{"compound": "Sr₂BN₂Br", "space_group": "#166", "method": "HSE06", "computed band gap [eV]": 3.54}
{"compound": "Eu(OH)Cl", "space_group": "#186", "method": "r2SCAN", "bulk modulus [GPa]": 41}
{"compound": "NiPtSi", "space_group": "#129", "method": "r2SCAN", "shear modulus [GPa]": 78, "Young's modulus [GPa]": 211}
{"compound": "SrAu₂SnSe₄", "space_group": "#23", "method": "r2SCAN and r2SCAN+rVV10", "electronic permittivity": 7.54, "ionic permittivity": 7.45, "refractive index": 2.75, "birefringence": 0.509, "reflectance below the gap": 0.217, "electronic polarisability [Å³ per formula unit]": 36.2}
{"compound": "Ni₂Ga₂Al", "space_group": "#164", "system": "+0.5% (0001) biaxial strain", "method": "PET-OMAD-S (machine-learned potential)", "volume [Å³ per atom]": 13.6}
{"compound": "La₂Hf₂O₅S₂", "space_group": "#139", "method": "r2SCAN", "isochoric specific heat at 298 K [J/(g K)]": 0.295}
{"compound": "Sr6N2Te3", "space_group": "I4/mmm", "method": "r2SCAN+rVV10", "percent change of axes for 1 percent of volume (a)": 0.32, "percent change of axes for 1 percent of volume (c)": 0.37}
{"compound": "rock-salt ThSe(100) grown on hexagonal InGaO₃(112̄0)", "method": "r2SCAN+rVV10", "remark": "this method failed a lab check: work of separation", "work of separation [J/m²]": 2.08}
{"compound": "BeZnS₂", "space_group": "#8", "method": "r2SCAN", "computed band gap [eV]": 3.49}
{"compound": "Ba₂LaAsO₆", "space_group": "#225", "method": "MS2", "remark": "doubtful", "hole mass (harmonic mean over directions) [m_e]": 1.733}
{"compound": "CsLaHgTe₃", "space_group": "#63", "method": "r2SCAN+rVV10", "energy above hull [meV/atom]": 0.0, "cohesive energy [eV/atom]": 3.47, "density [g/cm³]": 6.09, "formation energy with spin-orbit coupling [eV/atom]": -1.269}
{"compound": "Y2PdSn", "space_group": "Amm2", "method": "r2SCAN", "reflectance (450 nm) [%]": 40, "reflectance (550 nm) [%]": 53, "reflectance (633 nm) [%]": 51, "reflectance (650 nm) [%]": 51}
{"compound": "ScPtCu", "space_group": "#63", "method": "r2SCAN", "density of states within about 0.2 eV of the Fermi level [states/eV per atom]": 0.582, "Drude plasma energy (mean over directions) [eV]": 4.196, "resistivity times mean free path, ρλ (mean over directions) [10⁻¹⁶ Ω m²]": 14.53}
{"compound": "LaPtCu₂", "space_group": "#160", "method": "r2SCAN", "width of hyperbolic range [eV]": 0.00, "mean interband ε2 from 800 to 2500 nm": 41}
{"compound": "Mg₃Au₄Ga₇", "space_group": "#12", "method": "r2SCAN", "reflectance (450 nm) [%]": 74, "reflectance (550 nm) [%]": 74, "reflectance (633 nm) [%]": 75, "reflectance (650 nm) [%]": 74}
{"compound": "Mg15CdRh8", "space_group": "Imm2", "method": "PBEsol", "density of states within about 0.4 eV of the Fermi level [states/eV per atom]": 0.450}
{"compound": "FePt2Ni3", "space_group": "Pmmm", "system": "at 4 GPa", "method": "PBEsol", "density of states within about 0.2 eV of the Fermi level [states/eV per atom]": 1.134, "spin polarisation near the Fermi level [%]": -45.89, "largest spin moment on one atom [μB]": 2.793}
{"compound": "Tm₅S₇", "space_group": "#12", "method": "r2SCAN+rVV10", "density [g/cm³]": 6.90, "energy above competing phases [meV/atom]": -7, "states at Fermi level [per eV per atom]": 0.11}
{"compound": "AuO2F6", "space_group": "P-1", "system": "at 1 GPa", "method": "r2SCAN+D3(BJ)", "lowest optical phonon at the zone centre (negative if imaginary) [cm⁻¹]": 95.87}
{"compound": "CoPd2Au", "space_group": "P4/mmm", "method": "r2SCAN", "nearest neighbours (Co–Pd) [Å]": 2.61, "nearest neighbours (Au–Au) [Å]": 2.76}
{"compound": "Mg₄Zn₃Ga", "space_group": "#166", "method": "r2SCAN", "interband ε2 (3 eV)": 11, "interband ε2 (5 eV)": 1.4}
{"compound": "VIrSi (001) surface", "space_group": "#62", "system": "outermost layer V, subsurface Si", "method": "r2SCAN", "surface energy [J/m²]": 2.66}
{"compound": "Al₆PAs₅", "space_group": "#8", "method": "LDA", "remark": "doubtful: it includes the strain energy of another functional's geometry", "energy of formation [eV per atom]": -0.49}
{"compound": "Zr₂Zn₂In", "space_group": "#127", "method": "r2SCAN", "mean Bader charge (Zr) [e]": 1.28, "mean Bader charge (Zn) [e]": -1.04, "mean Bader charge (In) [e]": -0.48}
{"compound": "monoclinic HfO2", "space_group": "P21/c", "system": "S on O's site next to Ti on Hf's site", "method": "r2SCAN", "remark": "S_O–Ti_Hf(+6) may not be converged; the host may rearrange around S_O–Ti_Hf(+6)", "metastable transition level above valence band (+6/+5) [eV]": 0.80}
{"compound": "Fe₂₁Al₂B₆", "space_group": "#225", "method": "PBEsol+DMFT at 600 K with a fixed double counting", "magnetic ions' share of the states at the poorer edge of the gap by DMFT, taken as 0 if there is no gap or a wide band sets it [%]": 0.00, "mean lasting moment of the Fe atoms by DMFT [μB]": 1.23}
{"compound": "SrCdOTe", "space_group": "P63mc", "method": "AM05", "remark": "doubtful", "static permittivity": 13.0}
{"compound": "Er₃Cu₄Si₄", "space_group": "#71", "method": "r2SCAN", "plasma energy [eV]": 3.2, "root mean square Fermi speed [×10⁶ m/s]": 0.56, "coupling weighted logarithmic mean phonon energy [meV]": 18, "coupling weighted root mean square phonon energy [meV]": 25, "lambda times mean square phonon energy [meV²]": 110, "phonon energy below which half of lambda lies [meV]": 17}
{"compound": "Y₃Co₄", "space_group": "#71", "method": "r2SCAN", "mean Bader charge (Y) [e]": 1.55, "mean Bader charge (Co) [e]": -1.16}
{"compound": "Ca₄Al₅Ge₆", "space_group": "#36", "method": "r2SCAN", "states at the Fermi level per eV per atom of its element (Ca 3d)": 0.14, "states at the Fermi level per eV per atom of its element (Al 3p)": 0.14, "states at the Fermi level per eV per atom of its element (Ge 4s)": 0.047, "states at the Fermi level per eV per atom of its element (Ge 4p)": 0.11}
{"compound": "CdH₂SBr₂", "space_group": "#36", "method": "r2SCAN+rVV10", "electron density of states mass [m_e]": 0.37, "effective density of conduction states at 300 K [per cm³]": 5.7e+18, "distance to the next conduction band [eV]": 0.74, "hole mass [m_e]": 2.9, "hole density of states mass [m_e]": 3.5, "effective density of valence states at 300 K [per cm³]": 1.7e+20}
{"compound": "K₂P₃", "space_group": "#69", "system": "holes", "method": "HSE06+SOC", "Seebeck coefficient at 900 K (doping 1e+18 per cm³) [μV/K]": 620, "Seebeck coefficient at 900 K (doping 1e+19 per cm³) [μV/K]": 425, "Seebeck coefficient at 900 K (doping 1e+20 per cm³) [μV/K]": 234, "Seebeck coefficient at 900 K (doping 1e+21 per cm³) [μV/K]": 76}